{"compound": "tetragonal BaLaMn2O6 (barium lanthanum manganese oxide)", "space_group": "P4/mmm", "method": "r²SCAN+U", "local magnetic moment on Mn [μ_B]": 3.14}
{"compound": "C in place of Si at the interface of C54-TiSi2(010) on Si(001)", "system": "1.35×10¹⁴ per cm²", "method": "HSE06", "remark": "another sort of site lies lower; an idealized interface; the same calculation in r2SCAN failed its lab check", "ΔSBH for electrons (doped − undoped) [eV]": 0.08}